Calculated properties

r²SCAN predicts that Ti2Pd (space group Cmcm) has an energy above hull of 97 meV/atom, a cohesive energy of 4.85 eV/atom, a states at Fermi level of 0.80 per eV per atom, an unenhanced Sommerfeld coefficient of 5.64 mJ/(mol K²) and a density of 6.95 g/cm³. r²SCAN predicts that Y2Rh (space group Pnma, orthorhombic) has an energy above hull of 35 meV/atom, a cohesive energy of 5.19 eV/atom, a states at Fermi level of 0.93 per eV per atom, an unenhanced Sommerfeld coefficient of 6.60 mJ/(mol K²) and a density of 6.34 g/cm³. r²SCAN gives TiNbP (space group Pnma, orthorhombic) an energy above hull of 40 meV/atom, a cohesive energy of 5.89 eV/atom, a states at Fermi level of 0.46 per eV per atom, an unenhanced Sommerfeld coefficient of 3.27 mJ/(mol K²) and a density of 6.14 g/cm³. r²SCAN gives ScRhZn2 (space group I4/mmm, tetragonal) an energy above hull of 58 meV/atom, a cohesive energy of 3.72 eV/atom, a states at Fermi level of 0.30 per eV per atom, an unenhanced Sommerfeld coefficient of 2.84 mJ/(mol K²) and a density of 7.63 g/cm³. r²SCAN predicts that Na2PuSnS4 (space group P2/m, monoclinic) has an energy above hull of 47 meV/atom, a cohesive energy of 3.93 eV/atom, a states at Fermi level of 0.29 per eV per atom, an unenhanced Sommerfeld coefficient of 5.60 mJ/(mol K²), a density of 4.82 g/cm³ and a formation energy with spin-orbit coupling of -1.360 eV/atom. r²SCAN gives Zn2Ge2As3P (space group C2, monoclinic) an isochoric heat capacity (50 K) of 51.2 J/(mol K), an isochoric heat capacity (100 K) of 112.0 J/(mol K), an isochoric heat capacity (200 K) of 166.4 J/(mol K), an isochoric heat capacity (298 K) of 183.2 J/(mol K), an isochoric heat capacity (600 K) of 195.2 J/(mol K) and an isochoric heat capacity (1000 K) of 197.6 J/(mol K). r²SCAN gives stoichiometric Pd3Pb a volume change on forming from the elements of -11.14 %, a heat of formation of -126.12 kJ/mol, an energy above competing phases of -48.56 kJ/mol, a Young's modulus of 130.500 GPa, a bulk modulus of 145.2 GPa and a shear modulus of 48.3 GPa. r²SCAN predicts that Ba6CuAu (space group P-31c, trigonal) has an energy above hull of 17 meV/atom, a cohesive energy of 2.65 eV/atom, a states at Fermi level of 0.72 per eV per atom, an unenhanced Sommerfeld coefficient of 13.68 mJ/(mol K²), a density of 4.23 g/cm³ and a formation energy with spin-orbit coupling of -0.209 eV/atom. r2SCAN+U predicts that Sc2TiVO6 (space group R3) has a vibrational entropy (50 K) of 4 J/(mol K), a vibrational entropy (100 K) of 26 J/(mol K), a vibrational entropy (200 K) of 95 J/(mol K), a vibrational entropy (298 K) of 162 J/(mol K), a vibrational entropy (600 K) of 312 J/(mol K) and a vibrational entropy (1000 K) of 433 J/(mol K). r²SCAN predicts that AuSn2 with Ga on 2 of 16 Sn sites has a volume change on forming from the elements of 2.13 %, a heat of formation of -0.1606 eV/atom and an energy above competing phases of 0.0174 eV/atom. r²SCAN gives NiCu5 (space group Amm2, orthorhombic) an energy above hull of 29 meV/atom, a cohesive energy of 3.99 eV/atom, a states at Fermi level of 0.43 per eV per atom, an unenhanced Sommerfeld coefficient of 6.12 mJ/(mol K²) and a density of 9.26 g/cm³. r²SCAN gives ScFe3 (space group R-3m, rhombohedral) an energy above hull of 40 meV/atom, a cohesive energy of 4.59 eV/atom, a states at Fermi level of 0.55 per eV per atom, an unenhanced Sommerfeld coefficient of 5.16 mJ/(mol K²) and a density of 6.19 g/cm³. r²SCAN gives Sc2FeNiC (space group P4/mmm) an energy above hull of 153 meV/atom, a cohesive energy of 5.31 eV/atom, a states at Fermi level of 0.65 per eV per atom, an unenhanced Sommerfeld coefficient of 7.65 mJ/(mol K²) and a density of 4.90 g/cm³. r2SCAN+rVV10 gives aluminum hafnium silicon oxide glass (Hf/(Al+Hf+Si) = 0.12, Si/(Al+Hf+Si) = 0.12) (remark: a learned potential made the glass) a vibrational entropy at 300 K of 1.67 k_B per atom and a zero-point energy of 90.1 meV/atom. r2SCAN+rVV10 predicts that SnGeSe2 (space group Pmc21) has a vibrational entropy (50 K) of 30.4 J/(mol K), a vibrational entropy (100 K) of 73.2 J/(mol K), a vibrational entropy (200 K) of 132.8 J/(mol K), a vibrational entropy (298 K) of 170.8 J/(mol K), a vibrational entropy (600 K) of 239.6 J/(mol K) and a vibrational entropy (1000 K) of 290.0 J/(mol K). a learned potential, harmonic, on a structure that the potential relaxed and DFT didn't gives K4(SeS)(CO3) (space group P3m1, trigonal) a ratio of the lowest phonon gap's upper edge to its lower (1 if there is no gap) by a learned potential of 1.51, a zero-point energy by a learned potential of 59.6 meV per atom and a vibrational entropy at 298 K by a learned potential of 320 J/(mol K).